Simulation summary

monoclinic C6H6ClNO2 in P2_1/m, No. 11; r²SCAN+rVV10; nearest neighbours (H–N) 1.03 Å; nearest neighbours (H–O) 1.03 Å; nearest neighbours (C–H) 1.08 Å; nearest neighbours (C–O) 1.22 Å; nearest neighbours (C–C) 1.38 Å; nearest neighbours (H–Cl) 1.88 Å
rhombohedral CrNpF6 in R-3, No. 148; r²SCAN+U; nearest neighbours (Cr–F) 1.92 Å; nearest neighbours (Np–F) 2.32 Å
tetragonal BaNiS2 in P4/nmm, No. 129; DFT-r2SCAN; nearest neighbours (Ni–S) 2.30 Å; nearest neighbours (Ba–S) 3.14 Å
cubic Ir7Cu in Fm-3m, No. 225; DFT-r2SCAN; nearest neighbours (Ir–Cu) 2.70 Å; nearest neighbours (Ir–Ir) 2.70 Å
monoclinic Fe6O7F5 in C2, No. 5; r²SCAN+U; nearest neighbours (Fe–O) 1.85 Å; nearest neighbours (Fe–F) 2.00 Å
Sm8CrTe13Cl in Cmc21; r²SCAN+rVV10; nearest neighbours (Cr–Te) 2.70 Å; nearest neighbours (Sm–Cl) 2.84 Å; nearest neighbours (Sm–Te) 3.12 Å
La2Pt4In3Ge in P-4m2; DFT-r2SCAN; nearest neighbours (Pt–Ge) 2.62 Å; nearest neighbours (Pt–In) 2.62 Å; nearest neighbours (La–Pt) 3.43 Å
tetragonal SrLa2YCo in P4/mmm, No. 123; DFT-r2SCAN; nearest neighbours (La–Co) 2.74 Å; nearest neighbours (Y–Co) 2.87 Å; nearest neighbours (Sr–Y) 3.87 Å